Calculated properties

With PBE+D3(BJ), we obtain for VSnTe4 (P3m1) a unit-cell volume of 164.9 Å³ and a number of atoms in the cell of 6.
Calculations on CaHfO3 (R-3, no. 148) with DFT (LDA) yield a unit-cell volume (hexagonal axes, Z = 6) of 386.5 Å³.
With DFT (r2SCAN), we obtain for ScHf3N (Pmn2_1, no. 31) a unit-cell volume of 186.7 Å³, a number of atoms in the cell of 10 and a volume per atom of 18.67 Å³.
With DFT (r2SCAN), we obtain for KZnP (P6_3/mmc, no. 194) a unit-cell volume of 145.0 Å³ and a number of atoms in the cell of 6.
Calculations on BaAg2Cu2S3 (Cmcm, no. 63) with DFT (r2SCAN) yield a unit-cell volume (32 atoms) of 638.7 Å³ and a volume per atom of 19.96 Å³.
Calculations on Sc5Pd4Zn (P4/mmm, no. 123) with PET-MAD-S 1.6 (machine-learned potential) yield a unit-cell volume of 179.9 Å³ and a number of formula units Z of 1.
Calculations on TiVW6 (P4/mmm, no. 123) with DFT-PBEsol yield a unit-cell volume of 121.9 Å³, a number of formula units Z of 1 and a volume per atom of 15.24 Å³.
Calculations on wurtzite LiCl with r2SCAN+rVV10 yield a unit-cell volume of 80.32 Å³ and a number of atoms in the cell of 4.
Calculations on BaSrSn4O6 (Amm2) with SCAN yield a unit-cell volume of 471.4 Å³ and a number of atoms in the cell of 24.
Calculations on AgAlSiO4 (I-4) with SevenNet-0+D3(BJ) (machine-learned potential) yield a unit-cell volume (Z = 2) of 190.9 Å³.
With TM, we obtain for ScTi5 (P-62m, no. 189) a unit-cell volume of 108.7 Å³ and a number of formula units Z of 1.
Calculations on Co3PtAl4 (R3, no. 146) with hybrid DFT (HSE06) (remark: doubtful) yield a unit-cell volume (hexagonal axes) of 324.7 Å³ and a number of atoms in the cell of 24.
Calculations on D022 HfGa3 with DFT (r2SCAN) yield a unit-cell volume (8 atoms) of 134.3 Å³.
Calculations on Y2Ru3Cu (R-3m, no. 166) with MACE-MPA-0 (machine-learned potential) yield a unit-cell volume (hexagonal axes, 18 atoms) of 319.6 Å³ and a volume per atom of 17.75 Å³.
Calculations on Cu4Ca2SiGeS8 (Amm2, no. 38) with DFT-PBEsol yield a unit-cell volume of 627.5 Å³ and a number of formula units Z of 2.
Calculations on In(OH)3 (R-3) with vdW-DF2 yield a unit-cell volume (hexagonal axes) of 831.6 Å³ and a number of atoms in the cell of 84.